DFT results

Crystal; Symmetry; Theory; Result
F6 Ga1 Na1 Si1; P312, trigonal; DFT-r2SCAN; "unit cell volume 133.7 Å³; number of atoms in the cell 9"
Ga4 Mo3; Immm, orthorhombic; DFT-r2SCAN; "volume of the unit cell 209.7 Å³; number of formula units Z 2"